Computed values

| crystal | space group | system | method | result |
|---|---|---|---|---|
| Rh$_{4}$Ge | Cmmm | - | r²SCAN | ΔE$_{f}$ -0.09 eV atom⁻¹ |
| BaSrAg$_{2}$Bi$_{2}$ | P$\bar{3}$m1 | - | r²SCAN+rVV10 | Ba-site V$_{zz}$ 0.29 ×10²¹ V/m²; EFG asymmetry (Ba) 0.00; absolute value of eQV_zz/h at the barium nucleus 1.66 MHz; max. NQR freq. (Ba) 0.830 MHz; Sr-site V$_{zz}$ 0.43 ×10²¹ V/m²; EFG asymmetry (Sr) 0.00 |
| CaB4 | P4/mbm | - | r²SCAN | d$_{NN}$(B–B) 1.69 Å; nearest-neighbour bond length d(Ca–B) 2.74 Å |
| Cu$_{3}$I$_{4}$ | P$\bar{4}$3m | - | r²SCAN+rVV10 | volume per atom 29.1 Å³ per atom |
| V$_{3}$Ni$_{20}$P$_{6}$ | Fm$\bar{3}$m | double counting: fixed, bands: pbesol, kelvin: 600 | PBEsol+DMFT at 600 K with a fixed double counting | DMFT magnetic-ion character of the band-edge states (lesser of the two edge values, 0 if there is no gap or a broad band defines it) 0.00 % |
| TmAgGe | P-62m | - | r²SCAN | CIELAB lightness L* 74; a* 0.00; b* coordinate in CIELAB colour space 0.00; CIELAB chroma 0.00 |
| AcCdBiO | P4/nmm | - | r²SCAN+rVV10 | average partial charge on actinium by Bader partitioning 2.11 e; average partial charge on cadmium by Bader partitioning 0.25 e; average partial charge on bismuth by Bader partitioning -0.90 e; average partial charge on oxygen by Bader partitioning -1.46 e |
| Nb2CP | P63/mmc | - | r²SCAN | work of adhesion W$_{ad}$ on Ru(0001) (r2SCAN) 2.20 J m⁻²; wetting ratio W$_{ad}$/2γ with Ru(0001) (r²SCAN) 0.39 |
| CeYC2Br2 | Cm | - | r²SCAN+rVV10 | μ_0M_s 0.082 T; Fermi-level spin polarization 16 % |
| Ta$_{4}$Pt$_{5}$Zn | P4/mmm | - | r²SCAN | nearest-neighbour bond length d(Pt–Zn) 2.70 Å; nearest-neighbour bond length d(Ta–Pt) 2.81 Å; d$_{NN}$(Pt–Pt) 2.82 Å; d$_{NN}$(Ta–Ta) 2.82 Å |
| La$_{3}$RuSn | P$\bar{1}$ | - | r²SCAN | ħω_p 2.33 eV; RMS Fermi velocity 2.86 ×10⁵ m/s; product of resistivity and mean free path 28.1 ×10⁻¹⁶ Ω m²; minimum plasma energy ħω_p 1.93 eV; max. plasma freq. 2.68 eV; ρλ along the most favorable axis 21.7 ×10⁻¹⁶ Ω m² |
| AgYSSe | R3m | same cell size and shape as NaYSSe | MACE-MPA-0 (machine-learned potential) | lowest q = 0 optical phonon frequency ν$_{opt}$ (minus sign if imaginary) 21.45 cm-1 |
| Cs$_{3}$La$_{2}$CeTe$_{6}$ | C2/m | - | r²SCAN+rVV10 | μ_0M_s 0.023 T |
| Sn4As2P | I-42m | - | r²SCAN+rVV10 | reflectance at 450 nm 49 %; reflectance at 550 nm 45 %; reflectance at 633 nm 50 %; reflectance at 650 nm 51 % |
| YMg4S5 | I4/mmm | - | r²SCAN | bulk modulus 79 GPa |
| Co9B | Cmcm | - | r²SCAN | crystallographic density D$_{x}$ 8.67 g/cm³; E$_{coh}$ 4.90 eV atom⁻¹; DOS at the Fermi level 0.79 per eV per atom |